Compound	Symmetry	System	Functional	Electrical resistivity at 300 K [μΩ-cm]
L12 TaIr$_{3}$	-	-	r2SCAN	7.8
rhombohedral TiZr$_{5}$C$_{3}$	R3, No. 146	using the TiTa$_{5}$C$_{3}$ cell parameters	r2SCAN	60.4